1. benitoite-type TlGe3TaO9: DFT (r2SCAN) powder d 0.21 pm/V, largest d with pump and harmonic polarised alike 0.31 pm/V, Miller ratio 0.016 pm/V